Simulation summary

Formula  Symmetry  Case  Functional  Remark  Result
MgLuZn  P-62m  -  DFT-r2SCAN  -  V/N 21.3 Å3/atom
Ca2MnTaO6  P21/c  -  r2SCAN+U  -  splitting between the top valence band and the next same-spin band 0.00 eV
KNiRhCl6  P312  -  DFT-HSE06  -  calculated bandgap 3.64 eV
La3PtTe2(100) surface  I4/mmm  4.5 Å thick film  DFT-HSE06  -  electron work function 2.67 eV
Ba3Sn2  P43212  hole carriers  HSE06 + spin-orbit coupling  -  S at carrier concentration 1e+18 cm⁻³ and T = 600 K 384 μV K⁻¹; S at carrier concentration 1e+19 cm⁻³ and T = 600 K 507 μV K⁻¹; S at carrier concentration 1e+20 cm⁻³ and T = 600 K 315 μV K⁻¹; S at carrier concentration 1e+21 cm⁻³ and T = 600 K 123 μV K⁻¹
Au4Ga3  I4/mmm  on the lattice of Au4Al3  DFT-r2SCAN  without LO-TO splitting  top zone-centre optical mode 215 cm⁻¹
In3AlN4  Cm  -  DFT-r2SCAN  -  conduction-band Fröhlich electron–phonon coupling constant 0.278; e⁻ polaron binding energy 21 meV; e⁻ polaron eff. mass 0.12 mₑ; Fröhlich coupling constant α for holes 0.870; h⁺ polaron binding energy 68 meV; average LO phonon energy 77 meV
In3O2F5  Pnma  at 300 K  DFT-r2SCAN  -  frequency below which phonons contribute 50% of κ_L 66 cm⁻¹; frequency below which phonons contribute 90% of κ_L 173 cm⁻¹
CuInGa4Te8  P-42m  -  DFT-HSE06  -  calculated smallest direct gap 1.07 eV; calculated E_gap with SO coupling 0.78 eV; calculated spin-orbit-corrected direct band-gap energy 0.84 eV
Sc2SiS  R-3m  -  HSE06 + spin-orbit coupling  -  intrinsic charge-carrier density (n_i, 300 K) 1.4e+21 cm⁻³; intrinsic charge-carrier density (n_i, 600 K) 1.4e+21 cm⁻³; intrinsic charge-carrier density (n_i, 900 K) 1.5e+21 cm⁻³
Rh3PtGa  C2/c  -  DFT-r2SCAN  -  E_form -0.28 eV per atom
CaHg10TcTe4S8  P1  -  r2SCAN+rVV10  -  G-modulus 11 GPa; elastic modulus 31 GPa
NbIr2Te6  C2/m  -  r2SCAN+rVV10  -  E_form -0.34 eV per atom
BaCuGaGe2  I-4m2  -  AM05  -  DOS within ~0.2 eV of E_F 0.280 states/eV per atom
VN  I41md  electrons  r2SCAN + spin-orbit coupling  The undoped crystal's own electrons and holes change the coefficient by 10 μV/K or more up to 10¹⁹ per cm³ at 300 K, up to 10²⁰ at 600 K and up to 10²¹ at 900 K, and the second set's often at heavier doping and lower temperature too. Those values, of which some even have their sign reversed, hang on the gap, and on giving electrons and holes the same relaxation time. r2SCAN usually makes a gap too narrow. HSE06 gives these bands a gap of 0.34 eV  S at carrier concentration 1e+18 cm⁻³ and T = 600 K 43 μV K⁻¹; S at carrier concentration 1e+19 cm⁻³ and T = 600 K 23 μV K⁻¹; S at carrier concentration 1e+20 cm⁻³ and T = 600 K -163 μV K⁻¹; S at carrier concentration 1e+21 cm⁻³ and T = 600 K -169 μV K⁻¹
Th2Tl  I4/mcm  -  DFT-r2SCAN  -  electronic density of states at the Fermi level N(E_F) 0.84 per eV per atom
Sr3In3Sn2  Cmcm  -  DFT-r2SCAN  -  DOS(E_F) (with SOC) 0.49 per eV per atom
Zn3InBiSe6  R3  -  DFT-PBEsol  -  calculated direct band gap 1.523 eV
Pt2CuSi4  Cc  -  DFT-r2SCAN  -  average Bader charge of Pt -1.61 e; average Bader charge of Cu 0.04 e; average Bader charge of Si 0.79 e
La3CoBi(100) surface  I4/mcm  7.4 Å thick film  DFT-HSE06  -  calculated bandgap 0.00 eV
BaAl2Ge2  Pnma  -  HSE06 + spin-orbit coupling  -  intrinsic Seebeck coefficient at room temperature with DOS scattering -38 μV K⁻¹; intrinsic Seebeck coefficient at 600 K with DOS scattering -49 μV K⁻¹; intrinsic Seebeck coefficient at 900 K with DOS scattering -52 μV K⁻¹
FeZrSbO6  P312  -  r2SCAN+U  -  distance to the convex hull 53 meV atom⁻¹; mass per unit volume 5.82 g cm⁻³; formation energy per atom including spin-orbit coupling -2.352 eV per atom
Zr6PtSn  Pm-3  119Sn Mössbauer resonance  DFT-r2SCAN  -  δ(Sn) relative to CaSnO3 or SnO2 1.55 mm/s; electric quadrupole splitting at the tin nucleus 0.00 mm/s
FeCo4  C2/m  -  DFT-r2SCAN  -  real relative permittivity (n² − k²) at 633 nm -1.7; optical dielectric constant (imaginary part, 633 nm) 14
BaZn2O3(112) surface  Immm  -  DFT-r2SCAN  -  surface energy γ 0.93 J/m²
YNiB4  I4/mmm  -  DFT-r2SCAN  -  mean phonon frequency ⟨ω⟩ for Y atoms 160 cm⁻¹; mean phonon frequency ⟨ω⟩ for Ni atoms 241 cm⁻¹; mean phonon frequency ⟨ω⟩ for B atoms 628 cm⁻¹
Tl3Sm3NpS8  R-3m  -  r2SCAN+rVV10  -  V/N 28.4 Å3/atom
amorphous Hf0.3333O0.6667  -  hafnium-site iron (Fe_Hf), ⟨…⟩ over sites  DFT-HSE06  this method missed its lab check; a learned potential made the glass; only 1 of 6 sites gave a value  vertical charge transition level above the VBM, charge 0 to +1 -0.10 eV; vertical trap depth below the conduction band edge for q = 0 → +1 5.86 eV
AlB2-type uranium diboride  -  -  DFT-r2SCAN  the magnetic order is undecided  net magnetic moment μ 0.40 μ_B/atom
AgAu2Sc3O6  C2/m  -  DFT-r2SCAN  -  mass per unit volume 7.35 g cm⁻³; formation energy with respect to competing phases 5 meV atom⁻¹; atomization energy per atom 5.68 eV per atom
zinc-blende indium phosphide  F-43m  vacancy–selenium defect pair (V_In–Se_P)  DFT-r2SCAN  Se_P–v_In can rearrange into a lower defect  energy of the lowest-lying structure found with net charge -2 and pair distance 4.9 Å, referenced to the closest pair 0.63 eV
Be2Sn2P3Bi  C2  -  DFT-r2SCAN  -  θ_D from the mean sound velocity 347.3 K